Simulation summary

At the PBEsol+DMFT level, the molybdenum sulfide MoS3 (space group Imma, No. 74) (-2% biaxial strain in the (001) plane) shows an electronic heat capacity coefficient γ of 9.884 mJ/(mol K²).